| Compound | Space group | Method | Theoretical band gap [eV] |
|---|---|---|---|
| Tl2CN2 | P-1 | HSE06 | 2.1 |